Simulation summary

Q: What does DFT (r2SCAN) give for Ti3NbC4 (space group Pm-3m)?
A: The magnetic moment per formula unit is 0.00 μB.

Q: What does DFT (r2SCAN) give for LaYScZn (space group P4mm, No. 99)?
A: The magnetic moment per formula unit is 0.00 μB.

Q: What does r2SCAN+rVV10 give for Cu3FeIn2Te6 (space group P-4m2, No. 115)?
A: The magnetic moment per formula unit is 0.00 μB.

Task: estimate the DFT (r2SCAN) result for Mo2NH (space group Imma).
Answer: magnetic moment per formula unit 0.00 μB

Task: estimate the r2SCAN+rVV10 result for Rb2GeI2Cl4 (space group I4/mmm, No. 139).
Answer: magnetic moment per formula unit 0.00 μB

Task: estimate the hybrid DFT (HSE06) result for Mn2MoN (space group R-3m, No. 166) (remark: not the ground state).
Answer: magnetic moment per formula unit 5.56 μB

Q: What does hybrid DFT (HSE06) give for gallium orthoarsenate (space group I-4, No. 82)?
A: The magnetic moment per formula unit is 0.00 μB.

Q: What does DFT-LDA give for CuAlCr4S8 (space group F-43m, No. 216) (remark: other calculations of this phase find no net moment)?
A: The magnetic moment per formula unit is 11.97 μB.

Q: What does DFT (r2SCAN) give for LiHfPd (space group P4/nmm)?
A: The magnetic moment per formula unit is 0.00 μB.

Task: estimate the DFT (r2SCAN) result for Ba3GeO5 (space group P4/mmm, No. 123).
Answer: magnetic moment per formula unit 0.00 μB

Q: What does DFT (r2SCAN) give for L21 Ir2MnGa?
A: The magnetic moment per formula unit is 0.00 μB.

Q: What does DFT (r2SCAN) give for Sc2Ni2Tl (space group Cmmm)?
A: The magnetic moment per formula unit is 0.00 μB.